1. non-crystalline Ge$_{0.61}$Ti$_{0.39}$O$_{2}$: r²SCAN+rVV10 (remark: a learned potential made the glass) specific heat capacity in the harmonic approximation at 500 K 0.678 kJ/(kg K), specific heat capacity in the harmonic approximation at 600 K 0.707 kJ/(kg K)
2. non-crystalline Ti$_{0.85}$Nb$_{0.09}$Pb$_{0.06}$O$_{1.985}$: r²SCAN+rVV10 (remark: a learned potential made the glass) specific heat capacity in the harmonic approximation at 500 K 0.704 kJ/(kg K), specific heat capacity in the harmonic approximation at 600 K 0.730 kJ/(kg K)
3. non-crystalline SiAlO$_{x}$N$_{y}$ (Si:Al = 61:39, O:N = 74:26): r²SCAN+rVV10 (remark: a learned potential made the glass) specific heat capacity in the harmonic approximation at 100 K 0.220 kJ/(kg K), specific heat capacity in the harmonic approximation at 150 K 0.382 kJ/(kg K), specific heat capacity in the harmonic approximation at 200 K 0.523 kJ/(kg K), specific heat capacity in the harmonic approximation at 250 K 0.643 kJ/(kg K), specific heat capacity in the harmonic approximation at 300 K 0.742 kJ/(kg K), specific heat capacity in the harmonic approximation at 400 K 0.888 kJ/(kg K)
4. non-crystalline As$_{26}$In$_{17}$Se$_{57}$: r²SCAN+rVV10 (remark: a learned potential made the glass) specific heat capacity in the harmonic approximation at 100 K 0.214 kJ/(kg K), specific heat capacity in the harmonic approximation at 150 K 0.252 kJ/(kg K), specific heat capacity in the harmonic approximation at 200 K 0.270 kJ/(kg K), specific heat capacity in the harmonic approximation at 250 K 0.279 kJ/(kg K), specific heat capacity in the harmonic approximation at 300 K 0.284 kJ/(kg K), specific heat capacity in the harmonic approximation at 400 K 0.290 kJ/(kg K)
5. non-crystalline Si$_{0.77}$Zr$_{0.23}$O$_{2}$: r²SCAN+rVV10 (remark: a learned potential made the glass) specific heat capacity in the harmonic approximation at 100 K 0.236 kJ/(kg K), specific heat capacity in the harmonic approximation at 150 K 0.364 kJ/(kg K), specific heat capacity in the harmonic approximation at 200 K 0.470 kJ/(kg K), specific heat capacity in the harmonic approximation at 250 K 0.557 kJ/(kg K), specific heat capacity in the harmonic approximation at 300 K 0.629 kJ/(kg K), specific heat capacity in the harmonic approximation at 400 K 0.735 kJ/(kg K)
6. non-crystalline Ta$_{0.9}$Si$_{0.1}$O$_{2.45}$: r²SCAN+rVV10 (remark: a learned potential made the glass) specific heat capacity in the harmonic approximation at 500 K 0.366 kJ/(kg K), specific heat capacity in the harmonic approximation at 600 K 0.380 kJ/(kg K)
7. amorphous Hf85Lu9Si6 oxynitride with 50% N: r²SCAN+rVV10 (remark: a learned potential made the glass) specific heat capacity in the harmonic approximation at 100 K 0.110 kJ/(kg K), specific heat capacity in the harmonic approximation at 150 K 0.159 kJ/(kg K), specific heat capacity in the harmonic approximation at 200 K 0.197 kJ/(kg K), specific heat capacity in the harmonic approximation at 250 K 0.227 kJ/(kg K), specific heat capacity in the harmonic approximation at 300 K 0.249 kJ/(kg K), specific heat capacity in the harmonic approximation at 400 K 0.278 kJ/(kg K)
8. amorphous Zn55Sn45 oxide: r²SCAN+rVV10 (remark: a learned potential made the glass) specific heat capacity in the harmonic approximation at 500 K 0.491 kJ/(kg K), specific heat capacity in the harmonic approximation at 600 K 0.505 kJ/(kg K)
9. a-Co$_{0.8}$Ta$_{0.2}$: r2SCAN (remark: a learned potential made the glass) specific heat capacity in the harmonic approximation at 500 K 0.292 kJ/(kg K), specific heat capacity in the harmonic approximation at 600 K 0.294 kJ/(kg K)
10. non-crystalline Sn$_{0.64}$Mg$_{0.29}$Ga$_{0.07}$O$_{1.675}$: r²SCAN+rVV10 (remark: a learned potential made the glass) specific heat capacity in the harmonic approximation at 100 K 0.170 kJ/(kg K), specific heat capacity in the harmonic approximation at 150 K 0.264 kJ/(kg K), specific heat capacity in the harmonic approximation at 200 K 0.338 kJ/(kg K), specific heat capacity in the harmonic approximation at 250 K 0.394 kJ/(kg K), specific heat capacity in the harmonic approximation at 300 K 0.435 kJ/(kg K), specific heat capacity in the harmonic approximation at 400 K 0.488 kJ/(kg K)
11. non-crystalline Ge$_{5}$Sb$_{17}$Se$_{78}$: r²SCAN+rVV10 (remark: a learned potential made the glass) specific heat capacity in the harmonic approximation at 500 K 0.286 kJ/(kg K), specific heat capacity in the harmonic approximation at 600 K 0.287 kJ/(kg K)
12. non-crystalline Ta$_{0.78}$Nb$_{0.12}$Hf$_{0.1}$O$_{2.45}$: r²SCAN+rVV10 (remark: a learned potential made the glass) specific heat capacity in the harmonic approximation at 500 K 0.362 kJ/(kg K), specific heat capacity in the harmonic approximation at 600 K 0.375 kJ/(kg K)
13. non-crystalline Si–N–H (50 at.% Si, 17 at.% N and 33 at.% H, density 1.855 g/cm³): r²SCAN+rVV10 (remark: a learned potential made the glass) specific heat capacity in the harmonic approximation at 100 K 0.306 kJ/(kg K), specific heat capacity in the harmonic approximation at 150 K 0.484 kJ/(kg K), specific heat capacity in the harmonic approximation at 200 K 0.637 kJ/(kg K), specific heat capacity in the harmonic approximation at 250 K 0.762 kJ/(kg K), specific heat capacity in the harmonic approximation at 300 K 0.864 kJ/(kg K), specific heat capacity in the harmonic approximation at 400 K 1.01 kJ/(kg K)
14. amorphous Hf50Si29La21 oxide: r²SCAN+rVV10 (remark: a learned potential made the glass) specific heat capacity in the harmonic approximation at 100 K 0.143 kJ/(kg K), specific heat capacity in the harmonic approximation at 150 K 0.210 kJ/(kg K), specific heat capacity in the harmonic approximation at 200 K 0.262 kJ/(kg K), specific heat capacity in the harmonic approximation at 250 K 0.302 kJ/(kg K), specific heat capacity in the harmonic approximation at 300 K 0.333 kJ/(kg K), specific heat capacity in the harmonic approximation at 400 K 0.374 kJ/(kg K)
15. amorphous Ge25S48Te27: r²SCAN+rVV10 (remark: a learned potential made the glass) specific heat capacity in the harmonic approximation at 500 K 0.354 kJ/(kg K), specific heat capacity in the harmonic approximation at 600 K 0.358 kJ/(kg K)
16. amorphous Sb30Se41S29: r²SCAN+rVV10 (remark: a learned potential made the glass) specific heat capacity in the harmonic approximation at 100 K 0.220 kJ/(kg K), specific heat capacity in the harmonic approximation at 150 K 0.262 kJ/(kg K), specific heat capacity in the harmonic approximation at 200 K 0.283 kJ/(kg K), specific heat capacity in the harmonic approximation at 250 K 0.294 kJ/(kg K), specific heat capacity in the harmonic approximation at 300 K 0.301 kJ/(kg K), specific heat capacity in the harmonic approximation at 400 K 0.309 kJ/(kg K)